Computed values

crystal, space group, functional, result
Zn4S3Te, "Pm, #6", Stillinger-Weber (force field), unit cell volume 177.3 Å³; number of formula units Z 1
Ni5ZnGa2, Pmm2, r2SCAN, volume of the unit cell 91.12 Å³; number of formula units Z 1; volume per atom 11.39 Å³
Cs2SeI4, "I4/mmm, #139", optB88-vdW, volume of the conventional unit cell (Z = 2) 713.6 Å³
Nb3B4, "Immm, #71", HSE06, unit-cell volume (Z = 2) 144.5 Å³; volume per atom 10.32 Å³
V4CN3, "Cmmm, #65", MACE-MPA-0 (machine-learned potential), unit cell volume (16 atoms) 139.1 Å³; volume per atom 8.697 Å³
La2Ga3Ge4, "Cmce, #64", r2SCAN, unit-cell volume 764.3 Å³; number of atoms in the cell 36
Cs2CdPbBr6, "Fm-3m, #225", PET-OMAD-S (machine-learned potential), unit cell volume (40 atoms) 1456 Å³; volume per atom 36.41 Å³
Sr2PdCu3Ge4, "P-4m2, #115", r2SCAN, unit-cell volume 187.7 Å³; number of atoms in the cell 10; volume per atom 18.77 Å³
Sn3HfO8, Cmmm, BLYP, unit cell volume 313.0 Å³; number of formula units Z 2
LaZrNbO6, P-31c, TM, volume of the unit cell 258.3 Å³; number of formula units Z 2; volume per atom 14.35 Å³
C18H4F4N4Se4, "P-1, #2", r2SCAN+D4, unit cell volume (34 atoms) 433.6 Å³; volume per atom 12.75 Å³
LiAl2NbN4, "P2/m, #10", r2SCAN, volume of the unit cell (Z = 1) 72.56 Å³; volume per atom 9.070 Å³